O migration by the vacancy mechanism in CaCu2O4 (I41/a) (charge: -2, path: the easiest that leads in all three directions) was studied in r2SCAN on a learned potential's paths, where its energy barrier for 3D migration equals 1.43 eV.

Within r2SCAN on a learned potential's paths, Sr vacancy migration in Sr3La(CN2)2F5 (Cm) (ion charge: 2, path: the easiest that leads in all three directions) is found to have an energy barrier for 3D migration of 2.01 eV.

Sr migration by the vacancy mechanism in Sr2FeWO6 (P21/c) (charge: 2, path: the easiest that leads in all three directions) was studied in r2SCAN+U on a learned potential's paths, where its energy barrier for 3D migration equals 2.76 eV.

Within r2SCAN on a learned potential's paths, Mg vacancy migration in ilmenite-type MgGeO3 (R-3) (ion charge: 2, path: the easiest that leads in all three directions) is found to have an energy barrier for 3D migration of 1.24 eV.